DFT results

CaSc₂Pd₄Ge₄ [Immm] by DFT-r2SCAN => mean ε2 over 800–2500 nm (interband only, no Drude term) 21
CaMg₃Te₄ [R-3m] by DFT-HSE06 => calculated electronic band gap 2.18 eV
NbSb2 [I4/mcm] by DFT-r2SCAN => mean ε2 over 800–2500 nm (interband only, no Drude term) 20
CrFe₃Ir₄ [I4/mmm] by DFT-r2SCAN => magnetic moment per atom 0.15 Bohr magnetons per atom